Simulation summary

Within HSE, Ag3Mo2O8 (space group Cmce) is found to have a theoretical spin-resolved band gap (one channel) of 4.02 eV.
Within HSE, Rb4LiMn3Br12 (space group Im-3m) is found to have a theoretical spin-resolved band gap (one channel) of 4.48 eV.
Ag5Mg3F12 (space group P-62m) was studied in HSE, where its theoretical spin-resolved band gap (one channel) equals 3.96 eV.
Within HSE, V2Se3 (space group P-1) is found to have a theoretical spin-resolved band gap (one channel) of 1.20 eV.
Th6OsCl15 (space group Im-3m) was studied in HSE, where its theoretical spin-resolved band gap (one channel) equals 1.73 eV.
Ti7W6O30 (space group P1) was studied in HSE, where its theoretical spin-resolved band gap (one channel) equals 0.53 eV.
Li4U3NpS8 (space group R-3m) was studied in HSE, where its theoretical spin-resolved band gap (one channel) equals 3.45 eV.
Within HSE, Fr2Cu3FeF12 (space group C2/m) is found to have a theoretical spin-resolved band gap (one channel) of 4.02 eV.